DFT results

AuCuO2 (space group P21/c), temperature: 600, bands: hse06, carriers: electrons, doping: 19 by AMSET without the carriers' screening of phonons (r²SCAN's bands fitted to HSE06's, with spin-orbit coupling) → Seebeck coefficient with 10¹⁹ electrons per cm³ at 600 K by AMSET -460 μV/K, peak power factor with electrons at 600 K by AMSET 22.9 μW/(cm K²), peak power factor with electrons at 600 K by AMSET along the best axis 42.9 μW/(cm K²), ratio of the best axis's peak power factor with electrons at 600 K by AMSET to the worst axis's at that doping 4.0, peak figure of merit with electrons at 600 K for an assumed lattice 0.86